Calculated properties

- rhombohedral Ca3Ni6GaB2 in R-3m, No. 166: r2SCAN calcium 3d density of states at the Fermi energy per eV per calcium atom 0.28, nickel 3d density of states at the Fermi energy per eV per nickel atom 0.47, gallium 4s density of states at the Fermi energy per eV per gallium atom 0.027, gallium 4p density of states at the Fermi energy per eV per gallium atom 0.77, boron 2p density of states at the Fermi energy per eV per boron atom 0.30
- hexagonal Zr2CuGa3 in P6_3/mmc, No. 194: r2SCAN zirconium 4d density of states at the Fermi energy per eV per zirconium atom 1.03, copper 3d density of states at the Fermi energy per eV per copper atom 0.14, gallium 4s density of states at the Fermi energy per eV per gallium atom 0.019, gallium 4p density of states at the Fermi energy per eV per gallium atom 0.16
- monoclinic Ca2HfTaN4 in P2/m, No. 10: r2SCAN calcium 3d density of states at the Fermi energy per eV per calcium atom 0.15, hafnium 5d density of states at the Fermi energy per eV per hafnium atom 0.22, tantalum 5d density of states at the Fermi energy per eV per tantalum atom 0.61, nitrogen 2p density of states at the Fermi energy per eV per nitrogen atom 0.077
- triclinic AgMo6Se4S4 in P1, No. 1: r2SCAN silver 4d density of states at the Fermi energy per eV per silver atom 0.11, molybdenum 4d density of states at the Fermi energy per eV per molybdenum atom 0.89, selenium 4p density of states at the Fermi energy per eV per selenium atom 0.28, sulfur 3p density of states at the Fermi energy per eV per sulfur atom 0.32
- tetragonal Ti2Co2Zn in P4/mbm, No. 127: r2SCAN titanium 3d density of states at the Fermi energy per eV per titanium atom 1.07, cobalt 3d density of states at the Fermi energy per eV per cobalt atom 0.64, zinc 3d density of states at the Fermi energy per eV per zinc atom 0.018
- tetragonal Hf2FeRh in P4/mmm, No. 123: r2SCAN hafnium 5d density of states at the Fermi energy per eV per hafnium atom 0.42, iron 3d density of states at the Fermi energy per eV per iron atom 0.39, rhodium 4d density of states at the Fermi energy per eV per rhodium atom 0.49
- TbNi2B2C in I4/mmm: r2SCAN terbium 5d density of states at the Fermi energy per eV per terbium atom 0.54, nickel 3d density of states at the Fermi energy per eV per nickel atom 0.79, boron 2p density of states at the Fermi energy per eV per boron atom 0.24, carbon 2p density of states at the Fermi energy per eV per carbon atom 0.090
- tetragonal Li4Pt in I4/m, No. 87: r2SCAN platinum 5d density of states at the Fermi energy per eV per platinum atom 0.11
- orthorhombic HfIrPt in Cmcm, No. 63: r2SCAN hafnium 5d density of states at the Fermi energy per eV per hafnium atom 0.45, iridium 5d density of states at the Fermi energy per eV per iridium atom 0.63, platinum 5d density of states at the Fermi energy per eV per platinum atom 0.34
- tetragonal Sr3Zn2 in P4/mbm, No. 127: r2SCAN strontium 4d density of states at the Fermi energy per eV per strontium atom 1.02, zinc 3d density of states at the Fermi energy per eV per zinc atom 0.005
- tetragonal Y2MnAgC in P4/mmm, No. 123: r2SCAN yttrium 4d density of states at the Fermi energy per eV per yttrium atom 0.49, manganese 3d density of states at the Fermi energy per eV per manganese atom 0.19, silver 4d density of states at the Fermi energy per eV per silver atom 0.037, carbon 2p density of states at the Fermi energy per eV per carbon atom 0.053
- orthorhombic Zr5Ir6In in Immm, No. 71: r2SCAN zirconium 4d density of states at the Fermi energy per eV per zirconium atom 0.82, iridium 5d density of states at the Fermi energy per eV per iridium atom 0.33, indium 5s density of states at the Fermi energy per eV per indium atom 0.062, indium 5p density of states at the Fermi energy per eV per indium atom 0.47
- tetragonal GaGe2Bi in I-42d, No. 122: r2SCAN+rVV10 gallium 4s density of states at the Fermi energy per eV per gallium atom 0.008, gallium 4p density of states at the Fermi energy per eV per gallium atom 0.049, germanium 4s density of states at the Fermi energy per eV per germanium atom 0.012, germanium 4p density of states at the Fermi energy per eV per germanium atom 0.073, bismuth 6s density of states at the Fermi energy per eV per bismuth atom 0.015, bismuth 6p density of states at the Fermi energy per eV per bismuth atom 0.044
- tetragonal MnNi14As in P4/mmm, No. 123: r2SCAN manganese 3d density of states at the Fermi energy per eV per manganese atom 0.32, nickel 3d density of states at the Fermi energy per eV per nickel atom 1.22, arsenic 4s density of states at the Fermi energy per eV per arsenic atom 0.089, arsenic 4p density of states at the Fermi energy per eV per arsenic atom 0.27
- hexagonal TiCo6Si6 in P6/mmm, No. 191: r2SCAN titanium 3d density of states at the Fermi energy per eV per titanium atom 0.67, cobalt 3d density of states at the Fermi energy per eV per cobalt atom 0.40, silicon 3p density of states at the Fermi energy per eV per silicon atom 0.12
- tetragonal Sr6Bi3O2 in I4/mmm, No. 139: r2SCAN+rVV10 strontium 4d density of states at the Fermi energy per eV per strontium atom 0.17, bismuth 6s density of states at the Fermi energy per eV per bismuth atom 0.003, bismuth 6p density of states at the Fermi energy per eV per bismuth atom 1.30, oxygen 2p density of states at the Fermi energy per eV per oxygen atom 0.067